Crystal & Space group & Method & Result \\
\hline
3R-TaS2 & R3m & r2SCAN+rVV10 & unit cell volume (hexagonal axes, Z = 3) 176.3 Å³; volume per atom 19.59 Å³ \\
Y2VO8As & #119 & DFT (r2SCAN) & unit cell volume (Z = 2) 317.3 Å³; volume per atom 13.22 Å³ \\
CsEuYF7 & Cm & r2SCAN+rVV10 & unit cell volume 715.2 Å³; number of atoms in the cell 40 \\
CdHgSTe & #160 & DFT (r2SCAN) & unit cell volume (hexagonal axes) 364.3 Å³; number of formula units Z 3 \\
SnPtRh2 & #123 & DFT (r2SCAN) & unit cell volume (4 atoms) 61.84 Å³ \\
Cr2WReTa4 & #25 & DFT (r2SCAN) & unit cell volume 124.9 Å³; number of atoms in the cell 8 \\
KOCN & #46 & DFT (r2SCAN) & unit cell volume 254.9 Å³; number of atoms in the cell 16 \\
CuNi5Mg2B & #123 & DFT (r2SCAN) & unit cell volume 203.9 Å³; number of atoms in the cell 18; volume per atom 11.33 Å³ \\
NaDyPb2 & I4/mmm & DFT (r2SCAN) & unit cell volume (Z = 4) 456.2 Å³ \\
hexagonal W2N3 & - & r2SCAN+D3(BJ) & unit cell volume (Z = 2) 111.2 Å³ \\
LaIr2 & Fd-3m & optB86b-vdW & unit cell volume (24 atoms) 456.4 Å³ \\
FeIr & Pnma & DFT (r2SCAN) & unit cell volume (8 atoms) 105.4 Å³ \\